Calculated properties

HSE predicts that a scandium atom occupying a cerium lattice site in cubic ceria (remark: the host may rearrange around Sc_Ce(+2); shallow levels aren't counted) has a highest charge state in which the defect is stable of 2 e.
HSE predicts that the gallium-gallium pair (Ga_Si–Ga_Si) in alpha-quartz silica (P3₂21) (remark: the host may rearrange around Ga_Si–Ga_Si(+1); shallow levels aren't counted) has a highest charge state in which the defect is stable of 1 e.
HSE gives the aluminum-scandium pair (Al_Si–Sc_Si) in 4H-silicon carbide (remark: shallow levels aren't counted) a highest charge state in which the defect is stable of 0 e and a minimum stable charge of -2 e.
HSE predicts that B on Ge's site next to interstitial F in zinc-blende SiGe (F-43m) (an ordered alloy) (remark: B_Ge–F_i(0) can rearrange into a lower defect; B_Ge–F_i can rearrange into a lower defect; shallow levels aren't counted) has a highest charge state in which the defect is stable of 0 e.
HSE predicts that the hydrogen-hydrogen pair (Hᵢ–Hᵢ) in wurtzite gallium nitride (P6₃mc) (remark: shallow levels aren't counted) has a highest charge state in which the defect is stable of 2 e and a minimum stable charge of 0 e.
HSE predicts that the nitrogen-silicon pair (N_O–Si_Ga) in monoclinic gallium oxide (remark: the host may rearrange around N_O–Si_Ga(+6); N_O–Si_Ga(+6) may not be converged; shallow levels aren't counted) has a highest charge state in which the defect is stable of 6 e.
HSE gives the calcium-fluorine pair (Ca_Zr–Fᵢ) in baddeleyite (zirconia) (remark: Ca_Zr–F_i(-1) can rearrange into a lower defect; the host may rearrange around Ca_Zr–F_i(-1); Ca_Zr–F_i can rearrange into a lower defect; shallow levels aren't counted) a highest charge state in which the defect is stable of -1 e.
HSE predicts that the tellurium-vacancy pair (Te_Sb–Vac_Ga) in zincblende gallium antimonide (F4̄3m) (remark: shallow levels aren't counted) has a highest charge state in which the defect is stable of 0 e and a minimum stable charge of -2 e.
HSE gives the carbon-carbon pair (C_B–C_N) in h-boron nitride (remark: shallow levels aren't counted) a highest charge state in which the defect is stable of 1 e and a minimum stable charge of -1 e.
HSE predicts that the beryllium-hafnium pair (Be_Al–Hf_Al) in wurtzite aluminum nitride (remark: shallow levels aren't counted) has a highest charge state in which the defect is stable of 1 e and a minimum stable charge of -1 e.
HSE gives the oxygen-rhenium pair (O_S–Re_W) in 2H-tungsten disulfide (P6₃/mmc) (remark: shallow levels aren't counted) a highest charge state in which the defect is stable of 1 e and a minimum stable charge of 0 e.
HSE predicts that the fluorine-strontium pair (F_O–Sr_Hf) in hafnium oxide (Pca2₁) (remark: the host may rearrange around F_O–Sr_Hf(+2); shallow levels aren't counted) has a highest charge state in which the defect is stable of 2 e.